First-principles data

Crystal; Space group; Functional; Transverse speed of sound in a polycrystal [km/s]; Elastic Debye temperature [K]
triclinic Pd3Au3Cu3In2Sn; P-1, triclinic; PET-MAD-S 1.6 (machine-learned potential); 1.667; 221.4
triclinic ordered PdNiSn0.5Ge0.5; P-1, triclinic; MACE-MPA-0 (machine-learned potential); 1.579; 215.5
HfTi2Fe; Immm; PBEsol; 2.753; 365.9